DFT results

With DFT (r2SCAN), we obtain for Nb2IrGa3 (space group P63/mmc) an EFG asymmetry parameter η at the Nb site of 0.00, an electric field gradient V_zz at Ga of -5.71 ×10²¹ V/m² and an EFG asymmetry parameter η at the Ga site of 0.43. With DFT (r2SCAN), we obtain for hexagonal Co₃PtSc₂ (space group P6₃/mmc) an EFG asymmetry parameter η at the Sc site of 0.00 and an electric field gradient V_zz at Co of -0.98 ×10²¹ V/m². Calculations on cubic Ba₄Nb₃O₁₂Ti (space group Im3̄m) with r2SCAN+U yield an EFG asymmetry parameter η at the Nb site of 0.00, an abs(C_Q) for Nb of 2.36 MHz and a highest-frequency Nb NQR line of 0.394 MHz. Calculations on orthorhombic LaMg₃Pt₃Y₂ (space group Amm2) with DFT (r2SCAN) yield an EFG asymmetry parameter η at the La site of 0.24, an electric field gradient V_zz at Y of 2.24 ×10²¹ V/m² and an EFG asymmetry parameter η at the Y site of 0.98. With DFT (r2SCAN), we obtain for BaAuAl2 (space group R-3m) an EFG asymmetry parameter η at the Ba site of 0.00, an electric field gradient V_zz at Al of 1.86 ×10²¹ V/m² and an EFG asymmetry parameter η at the Al site of 0.00. With DFT (r2SCAN), we obtain for monoclinic Ba₃MgSr (space group C2/m) an EFG asymmetry parameter η at the Sr site of 0.23 and an EFG asymmetry parameter η at the Mg site of 0.17. Calculations on GdIrCu (space group Imma) with DFT (r2SCAN) yield an EFG asymmetry parameter η at the Gd site of 0.24, an electric field gradient V_zz at Cu of -5.32 ×10²¹ V/m² and an EFG asymmetry parameter η at the Cu site of 0.72. With DFT (r2SCAN), we obtain for NaZnSb (space group P4/nmm) an EFG asymmetry parameter η at the Sb site of 0.00, an abs(C_Q) for Sb of 9.11 MHz and a highest-frequency Sb NQR line of 2.73 MHz. With DFT (r2SCAN), we obtain for tetragonal Al₂Ir₃Nb (space group P4/mmm) an EFG asymmetry parameter η at the Nb site of 0.00, an electric field gradient V_zz at Al of -0.16 ×10²¹ V/m² and an EFG asymmetry parameter η at the Al site of 0.00.